First-principles data

compound, symmetry, theory, result
cubic K₂CuMnF₆, Fm3̄m, MACE-MPA-0 (machine-learned potential), volume of the unit cell 591.6 Å³; number of formula units Z 4
cuprite-type argentous oxide, -, PBE+U, volume of the unit cell 113.1 Å³; number of formula units Z 2; volume per atom 18.85 Å³
monoclinic W₃MoGeSi₇, Cm, PET-OMat-S (machine-learned potential), volume of the unit cell 332.7 Å³; number of formula units Z 2
monoclinic AlIn₂Se₂P₂, C2/m, HSE03, cell volume V 310.8 Å³; number of formula units Z 2; volume per atom 22.20 Å³
SnGe2Te3, P-3m1, SevenNet-l3i5 (machine-learned potential), conventional cell volume (6 atoms) 174.2 Å³; volume per atom 29.04 Å³
orthorhombic LaPd₄Pt, Cmmm, HSE12s+SOC, volume of the unit cell 221.3 Å³; number of atoms in the cell 12
AlN, Fm-3m, r²SCAN, unit cell volume 66.23 Å³; number of atoms in the cell 8; volume per atom 8.279 Å³
monoclinic CuAuInAlTe₄, C2, PET-OMAD-S (machine-learned potential), conventional cell volume (Z = 2) 475.2 Å³
post-perovskite calcium tin oxide, -, PET-MAD-S 1.6 (machine-learned potential), unit cell volume 244.0 Å³; number of formula units Z 4
monoclinic LaScO₂, C2/m, MACE-MPA-0 (machine-learned potential), unit-cell volume (Z = 2) 157.8 Å³
tetragonal Ti₅Rh₄Pt, P4/mmm, r²SCAN, volume of the unit cell (10 atoms) 148.7 Å³; volume per atom 14.87 Å³
tetragonal Mg₄Ir₁₀CoNiB₄, P4/m, PET-OMat-S (machine-learned potential), unit cell volume 258.1 Å³; number of formula units Z 1